formula	symmetry	functional	result
TaSiC$_{2}$	Pm, monoclinic	MACE-MPA-0 (machine-learned potential)	unit cell volume (20 atoms) 245.7 Å³
EuCm(PO$_{4}$)$_{2}$	I-4m2, tetragonal	DFT-r2SCAN	unit cell volume (24 atoms) 307.2 Å³
MgAgF$_{4}$	P2$_{1}$/c, monoclinic	DFT-HSE06	unit cell volume (Z = 2) 151.6 Å³
CsGeBi	P6$_{3}$mc, hexagonal	r²SCAN+rVV10	unit cell volume (6 atoms) 226.6 Å³
CsMgBi	P6$_{3}$/mmc, hexagonal	DFT-PBE	unit cell volume (Z = 2) 267.5 Å³
SnTiO$_{2}$Se	Pmm2, orthorhombic	SevenNet-0 (machine-learned potential)	unit cell volume (5 atoms) 89.90 Å³; volume per atom 17.98 Å³
ScSnSbS$_{5}$	P2$_{1}$/m, monoclinic	r²SCAN+rVV10	unit cell volume (Z = 2) 412.3 Å³
Fe$_{7}$Ga$_{3}$	C2/m, monoclinic	DFT-r2SCAN	unit cell volume 247.4 Å³; number of atoms in the cell 20